Computed values

Crystal  Symmetry  Theory  Result
Nb3WSi2C6  P3m1, no. 156  DFT (r2SCAN)  cell volume V 152.5 Å³; number of formula units Z 1
YScAl2N4  P1, no. 1  DFT (PBEsol)  cell volume (16 atoms) 173.4 Å³; volume per atom 10.84 Å³
Ti2CN4  P-3m1  r²SCANh+SOC  volume of the conventional unit cell 72.84 Å³; number of atoms in the cell 7
Ba4Se3O  Pm-3m, no. 221  MACE-MPA-0 (machine-learned potential)  conventional cell volume (8 atoms) 273.0 Å³